formula & symmetry & functional & result \\
\hline
MgHgSi2P4 & I-4 & PBEsol & unit-cell volume 332.2 Å³; number of formula units Z 2; volume per atom 20.77 Å³ \\
Re2Al & I4/mmm & r2SCAN & unit-cell volume 85.20 Å³; number of formula units Z 2; volume per atom 14.20 Å³ \\
α-SrGeO₃ & - & r2SCANh & unit-cell volume 953.4 Å³; number of formula units Z 12; volume per atom 15.89 Å³ \\
rhombohedral RuY₆O₁₂ & R-3 & r2SCAN & unit-cell volume (hexagonal axes) 766.1 Å³; number of formula units Z 3; volume per atom 13.44 Å³ \\
tetragonal HgCdO₂ & I-42d & PBEsol & unit-cell volume 269.0 Å³; number of formula units Z 4 \\
rhombohedral Cr₃Nb₂C₄ & R-3m & r2SCAN & unit-cell volume (hexagonal axes, 27 atoms) 288.9 Å³; volume per atom 10.70 Å³ \\
PdPtSBr2 & Cm & r2SCAN+rVV10 & unit-cell volume 228.4 Å³; number of atoms in the cell 10 \\
cubic NbInO₄ & F-43m & PBEsol & unit-cell volume (Z = 4) 700.4 Å³ \\
orthorhombic Sc₄SeS₃ & Cmmm & r2SCAN & unit-cell volume 293.8 Å³; number of formula units Z 2; volume per atom 18.36 Å³ \\
tetragonal GeBiSbS₄ & I-4m2 & PBE & unit-cell volume 341.3 Å³; number of formula units Z 2 \\
monoclinic BiAc₄Sb₃O₄ & Cm & r2SCAN+rVV10 & unit-cell volume (24 atoms) 619.7 Å³ \\
PbLaO2Br & I4mm & PBEsol & unit-cell volume 212.8 Å³; number of atoms in the cell 10; volume per atom 21.28 Å³ \\
cubic InCuAu & F-43m & RPBE & unit-cell volume (Z = 4) 256.0 Å³ \\
tetragonal InNi₂Gd₂ & P4/mbm & HSEsol & unit-cell volume (Z = 2) 196.5 Å³; volume per atom 19.65 Å³ \\
cubic VTl₃Se₄ & I-43m & r2SCAN+rVV10 & unit-cell volume (Z = 2) 461.6 Å³ \\
orthorhombic TiZrGe₂O₈ & Immm & PET-OMat-S (machine-learned potential) & unit-cell volume 261.0 Å³; number of atoms in the cell 24 \\